## Mn3Co12Ir17B (P3m1, #156)
DFT (r2SCAN) results
cell volume (33 atoms): 431.6 Å³

## Ge4SO7 (R3, #146)
DFT (PBEsol) results
unit cell volume (hexagonal axes, Z = 3): 359.7 Å³

## MgCdSTe (P3m1, #156)
PBEsol+D3(BJ) results
unit cell volume: 109.7 Å³
number of formula units Z: 1

## cubic perovskite thallium manganese chloride (Pm-3m, #221)
r²SCANh results
volume of the unit cell (5 atoms): 126.0 Å³
volume per atom: 25.20 Å³